* HfTiMo2S4Te4 (space group P3m1): LDA (remark: doubtful: it includes the strain energy of another functional's geometry) excess enthalpy over a mechanical mixture of P3m1 TiMoS<sub>2</sub>Te<sub>2</sub> and P3m1 HfMoS<sub>2</sub>Te<sub>2</sub> 1.220 meV/atom